DFT results

formula	space group	system	functional	remark	result	observed
tetragonal HfO2	-	Hf-site vacancy, in the growth that favours it most	r2SCAN with HSE06 band edges	-	formation energy for EF in the middle of the band gap 0.11 eV	-
KAmS2	No. 166	-	r2SCAN+rVV10	-	total DOS at the Fermi energy calculated with SOC 0.60 per eV per atom	-
Fdd2 Ag2O3(110) on Pnnm CaBr2(100)	-	-	r2SCAN+rVV10 with HSE06 band edges	-	ΔEv (Ag2O3 relative to CaBr2) 0.28 eV; ΔEc (Ag2O3 relative to CaBr2) -3.90 eV	-
Zn3S2Te	No. 44	-	PET-OMAD-S (machine-learned potential)	without LO-TO splitting	highest Γ-point phonon frequency 317 cm^-1	-
ZnS	No. 186	-	r2SCAN	-	calculated bandgap 2.71 eV	ZnS (phase not stated): band gap = 3.7 eV (bulk)
CaS3O10	No. 14	(010) facet, outermost layer O (out of SO), subsurface O, O, S (out of SO) and SO, from the bulk band edges	r2SCAN	-	VBM depth below vacuum 9.09 eV	-
cubic perovskite SrSiO3	-	-0.8% uniaxial strain along [110]	PBEsol	-	wavenumber of the lowest-lying optical phonon at the Brillouin zone centre (negative if imaginary) 244.9 cm^-1; directionally averaged lattice thermal conductivity κL at 300 K 17.39 W/mK; directionally averaged lattice thermal conductivity at 300 K without isotope scattering 17.49 W/mK	-
Y3Ir2Ga	No. 123	-	r2SCAN	-	interband ε2 at 3 eV 11; interband ε2 at 5 eV 11	-
ordered Sb2Se2.625S0.375	No. 2	neutral Sb-site vacancy, site 2i at 0.21 0.88 0.97, Sb-rich	r2SCAN+rVV10	-	defect formation energy (no ionic relaxation) 3.37 eV	-
Cr9Ru4	R-3m	-	r2SCAN	-	maximum sphere-projected spin moment 2.15 μ_B	-
Fe2Co2Al3Si	P4/mmm	+2% uniaxial strain along [001]	r2SCAN	-	net magnetic moment μ 0.22 μ_B/atom	-
K2Pa2O5F2	No. 139	-	r2SCAN shifted to the HSE06 gap	-	ordinary refractive index at 589 nm 1.80; refractive index at 589 nm for light polarized along c 1.71	-
Gd4Ni13C4	No. 65	-	r2SCAN	-	volume dependence of the magnetic moment, ∂ln m/∂ln V 0.37; K 166 GPa	-
WMn2Ge	P4/mmm	+1.5% biaxial strain in the (001) plane	PBEsol	-	reflectivity at 589 nm 62.18 %; refractive index at a wavelength of 589 nm 3.697; extinction coefficient k at 589 nm 4.128; refractive index at a wavelength of 193 nm 1.553; extinction coefficient k at 193 nm 2.847	-
Hf6SnBi2	No. 189	+3% uniaxial strain along [0001]	HISS	-	electronic DOS in a window of about ±0.2 eV centered on the Fermi energy 0.291 states/eV per atom	-
LaMnO4	No. 141	-	r2SCAN+U shifted to the HSE06 gap	-	photon energy hν at the 1 per micron onset of direct absorption 3.22 eV; calculated offset of the absorption onset above the band gap 0.12 eV; photon energy hν at the 10 per micron onset of direct absorption 3.22 eV; α_dir(589 nm) 0.00 per μm; ideal solar cell efficiency for a 0.5 μm thick absorber with direct absorption only 2.6 %	-